{"formula": "BaCdOS", "sg": "P63mc", "xc": "HSE06", "calculated smallest direct band-gap energy E_g,dir [eV]": 3.04}
{"formula": "LaMg2Ge2", "sg": "P4/mmm", "case": "(111) surface", "xc": "r²SCAN", "surface energy per unit area [J/m2]": 0.9}
{"formula": "TiWMoNi", "sg": "F-43m", "xc": "rSCAN", "volume [Å3/atom]": 14}
{"formula": "SrZn4Al", "sg": "Cmmm", "xc": "r²SCAN", "width of the hyperbolic energy window [eV]": 0.00, "CIELAB chroma": 3, "CIE L*": 86, "a*": -2, "CIELAB yellow-blue coordinate b*": -3, "minimum plasma energy over polarizations [eV]": 5.51}
{"formula": "NaCuC2", "sg": "P4/mmm", "xc": "r2SCANh", "calculated energy band gap [eV]": 1.7}
{"formula": "CaGeF6", "sg": "Fm-3m", "xc": "HSE06", "calculated smallest direct band-gap energy E_g,dir [eV]": 8.82}
{"formula": "CaMgGe", "sg": "Pnma", "xc": "r²SCAN", "density [g/cm³]": 3.28, "E_coh per atom [eV/atom]": 3.22}
{"formula": "LiSr2Sn3", "sg": "Pmmn", "xc": "r2SCAN+rVV10", "magnetization M [μB/atom]": 0.0}
{"formula": "Bi3ScO3F6", "sg": "R-3", "xc": "r²SCAN", "high-frequency dielectric constant": 3.47, "lowest zone-centre optical mode frequency [cm⁻¹]": 49, "highest zone-centre phonon wavenumber with the longitudinal-optical (LO) correction [cm⁻¹]": 599, "smallest eigenvalue of the total (electronic + ionic) static dielectric tensor": 11.90}
{"formula": "SrBiSbO6", "sg": "P312", "case": "under 20 GPa pressure", "xc": "HSEsol", "calculated energy band gap [eV]": 3.5}
{"formula": "BaCd", "sg": "Pm-3m", "xc": "r²SCAN", "ρ(300 K) [μΩ-cm]": 26}
{"formula": "dicalcium cuprate (Ca2CuO3)", "sg": "Pmmm", "case": "transition: Néel", "xc": "PBE+U linear response, Monte Carlo", "Néel point calculated by the linear-response method [K]": 156, "lab value": "Ca2CuO3 (Immm): Néel temperature = 8 K"}
{"formula": "YGaN2", "sg": "P-4m2", "case": "-1% biaxial strain in the (001) plane", "xc": "PBEsol", "strain component in the direction normal to (001) [%]": 1.340}
{"formula": "CsCdP", "sg": "P4/nmm", "case": "temperature: 300", "xc": "Boltzmann equation in PET-MAD, on a structure that the potential relaxed and DFT didn't", "wave-like tunneling fraction of κ_L at 300 K from the Boltzmann transport equation with a machine learning potential [%]": 3, "fractional four-phonon scattering rate Γ_4/Γ_tot of heat-carrying phonons at 300 K from the Boltzmann transport equation (BTE) using an ML interatomic potential [%]": 17, "phonon MFP at 50% of cumulative κ_L at 300 K from the Boltzmann transport equation with an MLIP [nm]": 13.8}
{"formula": "B12GeC2", "sg": "Cm", "case": "uniaxial strain ∥ [001]: -2.4%", "xc": "HSE06@PBE", "calculated lowest direct band-gap energy E_dir [eV]": 3.614}
{"formula": "RaAg2S2", "sg": "P-3m1", "xc": "r²SCAN", "density [g/cm³]": 6.66, "E_hull (compound itself excluded from the hull) [meV per atom]": 40, "E_coh per atom [eV/atom]": 3.60}
{"formula": "rock-salt zirconium(IV) carbide", "sg": "Fm-3m", "xc": "PBE", "C44 [GPa]": 153.9, "Poisson's ratio (Voigt–Reuss–Hill average)": 0.205, "polycrystalline longitudinal elastic wave velocity v_l [km/s]": 8.194, "v_t (polycrystal) [km/s]": 4.991, "Debye temperature from elastic wave velocities [K]": 697.3, "lab value": "C44 = 159.3 GPa (rock salt, single crystal), Poisson's ratio = 0.196 (cubic, polycrystal, 293 K), longitudinal speed of sound = 8.24 km/s (298 K), Debye temperature = 649 K (calorimetric, per gram-atom of alloy, low-temperature heat capacity)"}
{"formula": "crystal of GaSb grown at anion share 0.5 and a temperature of 675 °C, with zinc doping of 10^18.1 per cm³", "xc": "VASP (PBEsol)", "remark": "in holes, at the solubility limit", "log10 doping limit (cm⁻³)": 20.68}
{"formula": "Al2NP", "sg": "R-3m", "xc": "LDA", "lowest zone-centre optic mode frequency (negative when imaginary) [cm⁻¹]": 230.0}
{"formula": "Ti5NbN6", "sg": "P-3m1", "case": "+2.25% uniaxial strain along [1-100]", "xc": "rev-vdW-DF2", "electronic DOS in a window of about ±0.4 eV centered on the Fermi energy [states/eV per atom]": 0.449}
{"formula": "HfFeRu2", "sg": "Fm-3m", "xc": "r²SCAN", "density [g/cm³]": 12.04, "E_hull (compound itself excluded from the hull) [meV per atom]": 83, "E_coh per atom [eV/atom]": 6.25, "D(E_F) [per eV per atom]": 0.66}
{"formula": "K2PdC2", "sg": "P-3m1", "case": "uniaxial strain ∥ [0001]: +1%", "xc": "PBEsol", "volume [Å3/atom]": 24}
{"formula": "HfGeSi", "sg": "Cmcm", "xc": "r²SCAN", "magnetization M [μB/atom]": 0.0}
{"formula": "MgAl", "sg": "R-3m", "case": "-1% uniaxial strain along [1-100]", "xc": "PBEsol", "lowest zone-centre optic mode frequency (negative when imaginary) [cm⁻¹]": 151.8}